At the GGA-PBEsol level, orthorhombic YIn2AlN4 (Pmm2, orthorhombic) shows a volume of the conventional unit cell of 116.1 Å³ and a number of formula units Z of 1.

At the r²SCAN level, B2 YIn (Pm-3m, cubic) shows a volume of the conventional unit cell of 52.92 Å³ and a number of formula units Z of 1.